HSE run on tetragonal Al4P3As [P-4m2] finished: formation energy = -0.70 eV per atom
HSE06+D3 run on rhombohedral AlZnAsSe [R3m] finished: formation energy = -0.69 eV per atom
r2SCAN+rVV10 run on Cs4AsH [C2/c] finished: formation energy = -0.38 eV per atom
r²SCAN run on ZnAlAsS [Pmm2] finished: formation energy = -0.76 eV per atom
r²SCAN run on tetragonal Pt2SrAs2 [I4/mmm] finished: formation energy = -0.74 eV per atom
HSE run on Nb5CN4 [P-6m2] (remark: doubtful: it includes the strain energy of another functional's geometry) finished: formation energy = -1.09 eV per atom
r2SCAN+D3 run on Ni2TaAl [Fm-3m] finished: formation energy = -0.48 eV per atom
B3LYP run on orthorhombic ZnYCsSe3 [Cmcm] finished: formation energy = -1.67 eV per atom